Simulation summary

We ran r2SCAN+SOC on β-Bi$_2$Rh (remark: The undoped crystal's own electrons and holes change the coefficient by 10 μV/K or more up to 10²¹ per cm³ at 300 K, up to 10²¹ at 600 K and up to 10²¹ at 900 K, and the second set's often at heavier doping and lower temperature too. Those values hang on the overlap, and on giving electrons and holes the same relaxation time. HSE06 gives these bands no gap) and found that its intrinsic carrier conc. (T = 300 K) is 3.2e+20 cm⁻³, its intrinsic carrier conc. (T = 600 K) is 4.3e+20 cm⁻³ and its intrinsic carrier conc. (T = 900 K) is 6e+20 cm⁻³. When AgSe$_2$Tb [I4$_1$md] is calculated with HSE06, the intrinsic Seebeck coefficient along the a axis at 900 K is 135 uV/K and the intrinsic Seebeck coefficient along the c axis at 900 K is -845 uV/K. When KTl2TbBr6 [R3] is calculated with r2SCAN+rVV10, the ΔH$_f$ is -1.62 eV per atom. When Sr2MnMoO6 [P21/c] is calculated with r2SCAN+U, the rms displacement of Sr along the a axis at 298 K is 0.090 Å, the √⟨u_b²⟩ of Sr at 298 K is 0.095 Å, the rms vibrational amplitude of strontium in the c direction at 298 K is 0.091 Å, the rms displacement of Mn along the a axis at 298 K is 0.075 Å, the √⟨u_b²⟩ of Mn at 298 K is 0.075 Å and the rms vibrational amplitude of manganese in the c direction at 298 K is 0.077 Å. We ran r²SCAN on the Al 2p XPS peak of Al$_4$Bi$_2$O$_9$ [Pbam] (reference: aluminium, in space group 225) and found that its E$_B$ referred to the valence-band maximum (VBM) is 71.83 eV, its BE shift is -0.87 eV, its initial-state shift is -3.17 eV and its final-state contribution to the CLS is 2.30 eV. We ran r2SCAN+rVV10 on amorphous 47Al$_2$O$_3$–27La$_2$O$_3$–26.1SiO$_2$ (mol%) (remark: a learned potential made the glass) and found that its Cahill-Pohl lower limit to the thermal conductivity at 300 K is 1.0 W/(m K), its high-temperature limit of the Cahill-Pohl minimum thermal conductivity is 1.1 W/(m K), its longitudinal speed of sound is 5.57 km/s and its shear wave velocity is 2.98 km/s. We ran r²SCAN on Al$_4$Gd$_4$O$_{11}$ [Pm] (T = 300 K) and found that its median mean free path Λ of thermal energy carriers is 86 nm, its median group speed of heat-conducting phonon modes is 3.2 km/s and its median phonon scattering time for heat-carrying modes is 23 ps. When AlF$_7$Pb [P2$_1$] is calculated with HSE06, the calculated band gap is 3.95 eV. When orthorhombic Zn$_2$SnO$_4$(001) [spinel (100)]/monoclinic Ga$_2$O$_3$(100) is calculated with r2SCAN+rVV10, the work per unit area to separate the interface into two free surfaces is 2.14 J m⁻², the shortest film–substrate distance is 1.92 Å and the interface dipole Δ is -0.163 eV. We ran r²SCAN on CrHLaO$_5$ [P2$_1$/c] and found that its energy spacing of the two uppermost valence bands is 0.00 eV. We ran r²SCAN on Ir$_2$O$_6$Si [P2$_1$] and found that its mass density is 9.60 g cm⁻³, its E$_{compound}$ − E$_{competing}$ phases is 85 meV per atom, its atomisation energy per atom is 5.55 eV per atom and its D(E$_F$) is 0.30 per eV per atom. We ran r2SCAN+rVV10 on Po$_4$Ra$_3$Sr [Cmmm] and found that its shortest Sr–Po distance is 3.51 Å and its shortest Ra–Po distance is 3.61 Å. When B$_5$NaO$_9$Pb [P2$_1$/c] is calculated with r²SCAN, the elastic stiffness C11 is 183 GPa, the elastic stiffness C12 is 18.1 GPa, the elastic stiffness C13 is 14.7 GPa, the elastic stiffness C22 is 41.7 GPa, the elastic stiffness C23 is 18.6 GPa and the elastic stiffness C33 is 48.2 GPa. We ran r2SCAN+rVV10 on the (100) surface of Sr3Al2Bi4 [C2/c] (ending in half a plane of Sr over Bi) and found that its E$_{surf}$ is 0.57 J m⁻². We ran HSE06+SOC on Si$_{1-x}$Ge$_x$ (x = 0.84375)/Si$_{1-x}$Ge$_x$ (x = 0.59375), strained to Ge (001) and found that its conduction band lineup (Si$_{0.40625}$Ge$_{0.59375}$ measured from Si$_{0.15625}$Ge$_{0.84375}$) is -0.272 eV, its valence band lineup (Si$_{0.15625}$Ge$_{0.84375}$ measured from Si$_{0.40625}$Ge$_{0.59375}$) is 0.138 eV, its calculated band gap of Si$_{0.15625}$Ge$_{0.84375}$ is 0.844 eV and its calculated band gap of Si$_{0.40625}$Ge$_{0.59375}$ is 0.710 eV. We ran r²SCAN on Ag6Si2O7 [C2/m] and found that its average QTAIM atomic volume of Ag is 19.0 Å^3, its average QTAIM atomic volume of Si is 2.8 Å^3 and its average QTAIM atomic volume of O is 13.4 Å^3.